GdBiO4 (space group P21/c), at 600 K | r2SCAN | phononic part of the thermal conductivity for heat flow along the crystallographic a axis: 1.3 W m⁻¹ K⁻¹ | κ_ph ∥ b: 1.7 W m⁻¹ K⁻¹ | κ_ph ∥ c: 2.0 W m⁻¹ K⁻¹